Formula	Symmetry	Theory	Result
MoSi2-type Zr2Pd	I4/mmm	GGA-PBEsol	resistivity anisotropy ρ_max/ρ_min 1.09; intrinsic (phonon-limited) resistivity along the easy transport direction at 300 K 19.89 μΩ·cm; line resistivity at 8 nm linewidth and 300 K (square cross-section) 36.7 μΩ·cm
antiperovskite La3AlN	Pm-3m	GGA-PBEsol	resistivity anisotropy ρ_max/ρ_min 1.00; intrinsic (phonon-limited) resistivity along the easy transport direction at 300 K 32.26 μΩ·cm; line resistivity at 8 nm linewidth and 300 K (square cross-section) 46.7 μΩ·cm; Drude scattering time τ at 300 K 10.6 fs; DFT-PBEsol intraband plasma frequency 3.78 eV; electron-phonon resistivity at 77 K in the Ziman approximation 5.76 μΩ·cm